Simulation summary

* BaLa<sub>2</sub>Sc<sub>2</sub>O<sub>7</sub> in #136: r²SCAN Ba-site V<sub>zz</sub> -8.45 ×10²¹ V/m², electric field gradient asymmetry η at the barium nucleus 0.69, magnitude of C<sub>Q</sub>(Ba) 48.2 MHz, highest Ba NQR frequency 26.0 MHz, La-site V<sub>zz</sub> 9.41 ×10²¹ V/m², electric field gradient asymmetry η at the lanthanum nucleus 0.98
* Ba2ZnGeN in P21/m: r²SCAN+rVV10 Zn-site V<sub>zz</sub> -13.0 ×10²¹ V/m², electric field gradient asymmetry η at the zinc nucleus 0.74, magnitude of C<sub>Q</sub>(Zn) 38.3 MHz, highest Zn NQR frequency 10.6 MHz, Ge-site V<sub>zz</sub> 12.3 ×10²¹ V/m², electric field gradient asymmetry η at the germanium nucleus 0.80
* C<sub>14</sub>H<sub>18</sub>CdO<sub>12</sub>S<sub>2</sub> in #2: r²SCAN+rVV10 Cd-site V<sub>zz</sub> 5.31 ×10²¹ V/m², electric field gradient asymmetry η at the cadmium nucleus 0.44, S-site V<sub>zz</sub> -20.7 ×10²¹ V/m², electric field gradient asymmetry η at the sulfur nucleus 0.23, magnitude of C<sub>Q</sub>(S) 34.7 MHz, highest S NQR frequency 17.5 MHz
* Ba<sub>3</sub>ZrOs<sub>2</sub>O<sub>9</sub> in #194: r²SCAN Zr-site V<sub>zz</sub> 1.69 ×10²¹ V/m², electric field gradient asymmetry η at the zirconium nucleus 0.00, magnitude of C<sub>Q</sub>(Zr) 7.19 MHz, highest Zr NQR frequency 2.16 MHz
* Y<sub>6</sub>InSe<sub>3</sub>S<sub>2</sub> in #12: r²SCAN In-site V<sub>zz</sub> 13.0 ×10²¹ V/m², electric field gradient asymmetry η at the indium nucleus 0.12, magnitude of C<sub>Q</sub>(In) 243 MHz, highest In NQR frequency 40.4 MHz, S-site V<sub>zz</sub> 0.76 ×10²¹ V/m², electric field gradient asymmetry η at the sulfur nucleus 0.95
* BaCu<sub>2</sub>GaAl<sub>2</sub> in #63: r²SCAN Al-site V<sub>zz</sub> 2.27 ×10²¹ V/m², electric field gradient asymmetry η at the aluminum nucleus 0.63, magnitude of C<sub>Q</sub>(Al) 8.03 MHz, highest Al NQR frequency 2.26 MHz
* Ba<sub>3</sub>NSe in #15: r²SCAN+rVV10 N-site V<sub>zz</sub> -1.15 ×10²¹ V/m², electric field gradient asymmetry η at the nitrogen nucleus 0.42, magnitude of C<sub>Q</sub>(N) 0.568 MHz, highest N NQR frequency 0.486 MHz
* Zr<sub>3</sub>Zn<sub>4</sub>Sn<sub>2</sub> in #12: r²SCAN Sn-site V<sub>zz</sub> 3.32 ×10²¹ V/m², electric field gradient asymmetry η at the tin nucleus 0.49
* Sc<sub>4</sub>Ru<sub>2</sub>CuIn in #166: r²SCAN Cu-site V<sub>zz</sub> 0.88 ×10²¹ V/m², electric field gradient asymmetry η at the copper nucleus 0.00, magnitude of C<sub>Q</sub>(Cu) 4.69 MHz, highest Cu NQR frequency 2.35 MHz, In-site V<sub>zz</sub> -1.19 ×10²¹ V/m², electric field gradient asymmetry η at the indium nucleus 0.00
* Sc<sub>2</sub>Ti<sub>2</sub>Sb<sub>2</sub>N in #139: r²SCAN N-site V<sub>zz</sub> 2.45 ×10²¹ V/m², electric field gradient asymmetry η at the nitrogen nucleus 0.41, magnitude of C<sub>Q</sub>(N) 1.21 MHz, highest N NQR frequency 1.03 MHz
* Zr<sub>3</sub>Ni<sub>2</sub>RuGa<sub>3</sub> in #189: r²SCAN Zr-site V<sub>zz</sub> 1.41 ×10²¹ V/m², electric field gradient asymmetry η at the zirconium nucleus 0.46, magnitude of C<sub>Q</sub>(Zr) 6.01 MHz, highest Zr NQR frequency 1.74 MHz, Ni-site V<sub>zz</sub> 5.95 ×10²¹ V/m², electric field gradient asymmetry η at the nickel nucleus 0.00
* BaSeF<sub>6</sub> in #166: r²SCAN F-site V<sub>zz</sub> 11.6 ×10²¹ V/m², electric field gradient asymmetry η at the fluorine nucleus 0.35
* RaRuTeO6 in P312: r²SCAN Te-site V<sub>zz</sub> 4.98 ×10²¹ V/m², electric field gradient asymmetry η at the tellurium nucleus 0.00, O-site V<sub>zz</sub> 8.97 ×10²¹ V/m², electric field gradient asymmetry η at the oxygen nucleus 0.84, magnitude of C<sub>Q</sub>(O) 5.55 MHz, highest O NQR frequency 1.51 MHz
* V<sub>2</sub>Te<sub>3</sub>Se in #6: r²SCAN+rVV10 Se-site V<sub>zz</sub> -4.27 ×10²¹ V/m², electric field gradient asymmetry η at the selenium nucleus 0.17
* CsNaZrSe<sub>3</sub> in #63: r²SCAN+rVV10 Cs-site V<sub>zz</sub> 8.03 ×10²¹ V/m², electric field gradient asymmetry η at the cesium nucleus 0.24, magnitude of C<sub>Q</sub>(Cs) 0.666 MHz, highest Cs NQR frequency 0.142 MHz, Na-site V<sub>zz</sub> 0.24 ×10²¹ V/m², electric field gradient asymmetry η at the sodium nucleus 0.47
* BaRu<sub>2</sub>Ge<sub>2</sub> in #70: r²SCAN Ba-site V<sub>zz</sub> 11.4 ×10²¹ V/m², electric field gradient asymmetry η at the barium nucleus 0.66, magnitude of C<sub>Q</sub>(Ba) 65.0 MHz, highest Ba NQR frequency 34.8 MHz, Ru-site V<sub>zz</sub> 5.35 ×10²¹ V/m², electric field gradient asymmetry η at the ruthenium nucleus 0.63
* HfNb<sub>2</sub>C<sub>2</sub> in #71: r²SCAN Hf-site V<sub>zz</sub> 34.1 ×10²¹ V/m², electric field gradient asymmetry η at the hafnium nucleus 0.07, magnitude of C<sub>Q</sub>(Hf) 2782 MHz, highest Hf NQR frequency 596 MHz, Nb-site V<sub>zz</sub> -11.4 ×10²¹ V/m², electric field gradient asymmetry η at the niobium nucleus 0.37
* Mg3Rh2Zn in Cmmm: r²SCAN Rh-site V<sub>zz</sub> -2.08 ×10²¹ V/m², electric field gradient asymmetry η at the rhodium nucleus 0.37, Zn-site V<sub>zz</sub> 5.48 ×10²¹ V/m², electric field gradient asymmetry η at the zinc nucleus 0.16, magnitude of C<sub>Q</sub>(Zn) 16.2 MHz, highest Zn NQR frequency 4.83 MHz
* Y<sub>2</sub>Ni<sub>2</sub>B<sub>2</sub>CN in #99: r²SCAN N-site V<sub>zz</sub> -1.18 ×10²¹ V/m², electric field gradient asymmetry η at the nitrogen nucleus 0.00, magnitude of C<sub>Q</sub>(N) 0.582 MHz, highest N NQR frequency 0.437 MHz
* Ca<sub>2</sub>AgCoF<sub>8</sub> in #65: r²SCAN+U Co-site V<sub>zz</sub> 14.0 ×10²¹ V/m², electric field gradient asymmetry η at the cobalt nucleus 0.76, magnitude of C<sub>Q</sub>(Co) 142 MHz, highest Co NQR frequency 28.6 MHz
* AuAlCr<sub>4</sub>S<sub>8</sub> in #216: r²SCAN Al-site V<sub>zz</sub> 0.103 ×10²¹ V/m², electric field gradient asymmetry η at the aluminum nucleus 0.00, magnitude of C<sub>Q</sub>(Al) 0.366 MHz, highest Al NQR frequency 0.110 MHz, Cr-site V<sub>zz</sub> -0.55 ×10²¹ V/m², electric field gradient asymmetry η at the chromium nucleus 0.37
* Mg2Ga5 in I4/mmm: r²SCAN Mg-site V<sub>zz</sub> -0.18 ×10²¹ V/m², electric field gradient asymmetry η at the magnesium nucleus 0.29, magnitude of C<sub>Q</sub>(Mg) 0.886 MHz, highest Mg NQR frequency 0.261 MHz
* MgRh2Ge in P4/mmm: r²SCAN Ge-site V<sub>zz</sub> 3.51 ×10²¹ V/m², electric field gradient asymmetry η at the germanium nucleus 0.00, magnitude of C<sub>Q</sub>(Ge) 16.7 MHz, highest Ge NQR frequency 2.78 MHz
* Ca<sub>2</sub>PtP in #38: r²SCAN P-site V<sub>zz</sub> -4.01 ×10²¹ V/m², electric field gradient asymmetry η at the phosphorus nucleus 0.12
* Ti<sub>4</sub>Ga<sub>2</sub>CN in #164: r²SCAN N-site V<sub>zz</sub> -0.09 ×10²¹ V/m², electric field gradient asymmetry η at the nitrogen nucleus 0.00, magnitude of C<sub>Q</sub>(N) 0.046 MHz, highest N NQR frequency 0.035 MHz
* NaCuHfTe<sub>2</sub>S in #63: r²SCAN Na-site V<sub>zz</sub> -0.28 ×10²¹ V/m², electric field gradient asymmetry η at the sodium nucleus 0.62, magnitude of C<sub>Q</sub>(Na) 0.711 MHz, highest Na NQR frequency 0.378 MHz, Cu-site V<sub>zz</sub> 2.61 ×10²¹ V/m², electric field gradient asymmetry η at the copper nucleus 0.86
* PrNiGe<sub>2</sub> in #63: r²SCAN Ni-site V<sub>zz</sub> 1.07 ×10²¹ V/m², electric field gradient asymmetry η at the nickel nucleus 0.54, magnitude of C<sub>Q</sub>(Ni) 4.18 MHz, highest Ni NQR frequency 2.19 MHz
* Sb3SeS3 in P-1: r²SCAN+rVV10 Se-site V<sub>zz</sub> -35.9 ×10²¹ V/m², electric field gradient asymmetry η at the selenium nucleus 0.25
* Cu<sub>2</sub>Ga<sub>2</sub>TeS<sub>3</sub> in #5: r²SCAN Cu-site V<sub>zz</sub> 1.90 ×10²¹ V/m², electric field gradient asymmetry η at the copper nucleus 0.23, magnitude of C<sub>Q</sub>(Cu) 10.1 MHz, highest Cu NQR frequency 5.10 MHz, Ga-site V<sub>zz</sub> 0.78 ×10²¹ V/m², electric field gradient asymmetry η at the gallium nucleus 0.19
* Mg<sub>2</sub>Ru<sub>5</sub>SnSi<sub>2</sub> in #127: r²SCAN Mg-site V<sub>zz</sub> 0.74 ×10²¹ V/m², electric field gradient asymmetry η at the magnesium nucleus 0.94, magnitude of C<sub>Q</sub>(Mg) 3.58 MHz, highest Mg NQR frequency 0.957 MHz, Sn-site V<sub>zz</sub> 9.66 ×10²¹ V/m², electric field gradient asymmetry η at the tin nucleus 0.00
* LiCeSn<sub>2</sub>Br<sub>8</sub> in #10: r²SCAN+U Li-site V<sub>zz</sub> 0.085 ×10²¹ V/m², electric field gradient asymmetry η at the lithium nucleus 0.08, magnitude of C<sub>Q</sub>(Li) 0.082 MHz, highest Li NQR frequency 0.041 MHz, Sn-site V<sub>zz</sub> 4.23 ×10²¹ V/m², electric field gradient asymmetry η at the tin nucleus 0.90
* TiSeS in #10: r²SCAN+rVV10 Se-site V<sub>zz</sub> -2.80 ×10²¹ V/m², electric field gradient asymmetry η at the selenium nucleus 0.87, S-site V<sub>zz</sub> -1.63 ×10²¹ V/m², electric field gradient asymmetry η at the sulfur nucleus 0.04, magnitude of C<sub>Q</sub>(S) 2.74 MHz, highest S NQR frequency 1.37 MHz